Compound; Symmetry; System; Method; Seebeck coefficient at 300 K (doping 1e+18 per cm³) [μV/K]; Seebeck coefficient at 300 K (doping 1e+19 per cm³) [μV/K]; Seebeck coefficient at 300 K (doping 1e+20 per cm³) [μV/K]; Seebeck coefficient at 300 K (doping 1e+21 per cm³) [μV/K]
Sr₃P₃N₇; P2/c; electron transport; r2SCAN + spin-orbit coupling; -619; -423; -245; -103